Simulation summary

Within r²SCAN, PdRh8Y3 (space group #160) is found to have a unit cell volume (hexagonal axes) of 613.4 Å³ and a number of atoms in the cell of 36.

Within r²SCAN, ZnRu4Ta3 (space group #123) is found to have a unit cell volume (8 atoms) of 120.6 Å³ and a volume per atom of 15.07 Å³.

Within r²SCAN, TaMg2N3 (space group #12) is found to have a unit cell volume of 249.4 Å³, a number of formula units Z of 4 and a volume per atom of 10.39 Å³.

Within PET-OMat-S (machine-learned potential), Cu2NbMg (space group #225) is found to have a unit cell volume (16 atoms) of 240.8 Å³ and a volume per atom of 15.05 Å³.

Within PBE, VMnP2 (space group #164) is found to have a unit cell volume (Z = 1) of 52.55 Å³ and a volume per atom of 13.14 Å³.

Within r²SCAN, CoLa2Ge (space group #59) is found to have a unit cell volume (8 atoms) of 210.0 Å³.

Ti3V2Si3 (space group P63/mcm) was studied in r²SCAN, where its unit cell volume (16 atoms) equals 228.6 Å³ and its volume per atom equals 14.29 Å³.

Rh8Fe (space group #139) was studied in r²SCAN, where its unit cell volume equals 244.8 Å³ and its number of formula units Z equals 2.

Within HSE06, AlInP2 (space group #122) is found to have a unit cell volume of 365.9 Å³ and a number of formula units Z of 4.

BaPt5In2 (space group P-3m1) was studied in r²SCAN, where its unit cell volume (32 atoms) equals 681.3 Å³.

Within MACE-MPA-0 (machine-learned potential), MnCoScGe2 (space group #22) is found to have a unit cell volume of 308.1 Å³ and a number of formula units Z of 4.

Within r²SCAN, CsCl-type PdMg (space group Pm-3m) is found to have a unit cell volume (2 atoms) of 31.32 Å³ and a volume per atom of 15.66 Å³.